Calculations on tetragonal Sc4HfTiIn6 (space group I4/mmm, no. 139) ((001) biaxial strain, ε = +2.25%) with r²SCAN (remark: doubtful: two programs disagree under PBEsol) yield a density of states within about 0.4 eV of the Fermi level of 0.598 states/eV per atom.
With spin-polarised G0W0 from HSE06 (with r²SCAN+U's spin-orbit coupling added), we obtain for spinel MnRh2O4 a splitting of the conduction edge between the spins by G0W0 from HSE06 with spin-orbit coupling of 0.00 eV, a band gap by G0W0 from HSE06 with spin-orbit coupling of 3.15 eV and a margin from the conduction edge up to the lowest empty d level by G0W0 from HSE06 with spin-orbit coupling of 0.00 eV.
With r²SCAN, we obtain for Y5PdIn4 (space group P4/mmm) a net moment of 0.0 μB per atom.
With r²SCAN+rVV10 shifted to the HSE06 gap, we obtain for rhombohedral Cu2ZrBr6 (space group R-3, no. 148) a calculated onset above band gap of 0.23 eV, an onset of direct absorption at 10 per μm of 2.84 eV, a direct absorption at 589 nm of 0.00 per μm and an efficiency of an ideal solar cell 0.5 μm thick by direct absorption of 6.8 %.
Calculations on zircon-type europium orthovanadate with r²SCAN yield an effective density of valence states at 300 K of 3.9e+20 per cm³, a distance to the next valence band of its spin of 0.00 eV and a distance to the valence top of the other spin of 0.35 eV.
With r²SCAN+rVV10, we obtain for I41/amd HfSiO4(110) on P42/mnm MgH2(100), fit 2 a work of separation of 2.12 J/m², a shortest distance across of 1.92 Å and an interface dipole of 0.937 eV.
With r²SCAN with spin–orbit coupling, we obtain for rucklidgeite (PbBi2Te4) (space group R-3m, no. 166) (remark: The undoped crystal's own electrons and holes change the coefficient by 10 μV/K or more up to 10¹⁹ per cm³ at 300 K, up to 10²⁰ at 600 K and up to 10²⁰ at 900 K, and the second set's often at heavier doping and lower temperature too. Those values hang on the gap, and on giving electrons and holes the same relaxation time. r2SCAN usually makes a gap too narrow. HSE06 gives these bands a gap of 0.11 eV) a undoped conductivity over relaxation time (a, 300 K) of 0.58 ×10¹⁸ per Ω m s, a undoped conductivity over relaxation time (a, 600 K) of 3.4 ×10¹⁸ per Ω m s, a undoped conductivity over relaxation time (a, 900 K) of 7.5 ×10¹⁸ per Ω m s, a undoped conductivity over relaxation time (c, 300 K) of 0.10 ×10¹⁸ per Ω m s, a undoped conductivity over relaxation time (c, 600 K) of 0.73 ×10¹⁸ per Ω m s and a undoped conductivity over relaxation time (c, 900 K) of 1.9 ×10¹⁸ per Ω m s.
Calculations on NaZnRhF6 (space group P-31c) with r²SCAN yield a hole mass (in the ab plane) of 26 m_e.
With r²SCAN+rVV10, we obtain for C15H13Cl2NO2 (space group P-1) a mean Bader charge (C) of 0.19 e, a mean Bader charge (H) of 0.09 e, a mean Bader charge (O) of -1.20 e, a mean Bader charge (N) of -1.26 e and a mean Bader charge (Cl) of -0.24 e.
With r²SCAN+rVV10, we obtain for Li2IrSi3 (space group P63/mmc) a spin polarisation of the current, negative for the minority spin of 0.00 %, a root-mean-square Fermi velocity of 6.17 10⁵ m/s, a lowest plasma frequency of any direction of 3.92 eV, a resistivity times mean free path of 18.2 10⁻¹⁶ Ω m², a resistivity times mean free path, along the best axis of 15.9 10⁻¹⁶ Ω m² and a resistivity times mean free path, along the worst axis of 19.5 10⁻¹⁶ Ω m².
With r²SCAN with HSE06 band edges, we obtain for an Al vacancy (V_Al) in cubic TiFeIrAl (space group F-43m, no. 216) (at the defect's most favorable μ limit) a formation energy with Fermi level at valence band top (charge 0) of 5.03 eV, a formation energy with Fermi level at valence band top (charge -1) of 5.03 eV, a formation energy with Fermi level at valence band top (charge -2) of 5.05 eV and a formation energy with Fermi level at valence band top (charge -3) of 5.08 eV.
With r²SCAN+rVV10, we obtain for a-Hf0.58La0.28Si0.08Ba0.06O1.45N0.24 (remark: a learned potential made the glass) a harmonic heat capacity (500 K) of 0.335 J/(g K) and a harmonic heat capacity (600 K) of 0.346 J/(g K).
Calculations on TbMn2O5 (space group Pbam) with r²SCAN+U yield an elastic constant (C11) of 211 GPa, an elastic constant (C12) of 112 GPa, an elastic constant (C13) of 123 GPa, an elastic constant (C22) of 373 GPa, an elastic constant (C23) of 122 GPa and an elastic constant (C33) of 366 GPa.
Calculations on tetragonal Au2Sn (space group I4/mmm, no. 139) with r²SCAN yield an absorption of a small sphere in water (400 to 700 nm) of 14 μm²/μm³ and an absorption of a small sphere in water (700 to 1350 nm) of 3.0 μm²/μm³.
Calculations on monoclinic LaBiO3 (space group P2_1/m, no. 11) with r²SCAN yield an electron mass (along b) of 1.1 m_e, an electron mass (at 13° from [10−1]) of 1.9 m_e and an electron mass (at 21° from [101]) of 4.4 m_e.
With r²SCAN+rVV10, we obtain for rhombohedral ZnSnSbAs (space group R3m, no. 160) (at T = 300 K) a frequency below which heat is carried (50%) of 38 cm-1 and a frequency below which heat is carried (90%) of 72 cm-1.